Calculated properties

[DFT-r2SCAN] AgSbO3 (C2/m): r2SCAN band gap without spin-orbit coupling = 0.66 eV [expt.: AgSbO3 (phase not stated): band gap = 2.4 eV]
[DFT-r2SCAN] Ba4SrSn5O15 (R-3m): r2SCAN band gap without spin-orbit coupling = 1.68 eV
[DFT-r2SCAN] Ba2Mg(BO3)2 (R-3m): r2SCAN band gap without spin-orbit coupling = 5.59 eV
[DFT-r2SCAN] RbLiHgTe2 (I-4m2): r2SCAN band gap without spin-orbit coupling = 1.05 eV